DFT results

1. amorphous Zr67N33: r2SCAN meta-GGA (remark: a learned potential made the glass; some cells are partly ordered; this method failed its lab check) thermal conductivity (electronic + lattice) at 300 K 3.68 W/m·K, κe at 300 K 3.11 W/m·K, κph at 300 K 0.57 W/m·K
2. glassy Zr0.65Au0.13Ni0.12Si0.1: r2SCAN meta-GGA (remark: a learned potential made the glass; this method failed its lab check) thermal conductivity (electronic + lattice) at 300 K 4.53 W/m·K, κe at 300 K 4.06 W/m·K, κph at 300 K 0.47 W/m·K
3. glassy Ca-Al (20 at.% Al, balance Ca): r2SCAN meta-GGA (remark: a learned potential made the glass; this method failed its lab check) thermal conductivity (electronic + lattice) at 300 K 6.37 W/m·K, κe at 300 K 5.95 W/m·K, κph at 300 K 0.42 W/m·K